Simulation summary

hexagonal Laves phase Mn2Co3Ge(11-20) surface by r²SCAN → E_vac − EF 3.7 eV
Ca3Lu2Ge5(010) surface (Pnma, No. 62) by r²SCAN → E_vac − EF 3.4 eV
Cu5Sb, (010) film, about 8 Å thick, with Bi for the outermost Sb by LDA → E_vac − EF 4.5 eV
CaNi5(10-11) surface (P6/mmm, No. 191), top layer a half-occupied layer of Ni, then Ni and CaNi2 by r²SCAN → E_vac − EF 4.1 eV
HfTa3C2(20-21) surface (P-3m1, No. 164) by r²SCAN → E_vac − EF 4.4 eV
Ni3S2 (trinickel disulphide) (R32, No. 155), (11-20) slab, top layer 2 S, then 2 Ni by r²SCAN → E_vac − EF 5.6 eV
Ca3Mg4Y2, film, in (0001) orientation,, slab thickness of about 10 Å, surface indexed in the ordered cell by HSE (remark: doubtful: this k-mesh is coarse for a metal) → E_vac − EF 2.6 eV
Sc3RuZn2 (P4/mmm), (100) surface, ending in RuZn2 over 3 Sc by r²SCAN → E_vac − EF 4.1 eV